Compound; Space group; Theory; cv at 298 K [J/g·K]
BiMg3Sb; P3m1, No. 156; r2SCAN+rVV10; 0.294
ordered Hf0.5Zr0.5O2; P-1, No. 2; DFT (r2SCAN); 0.338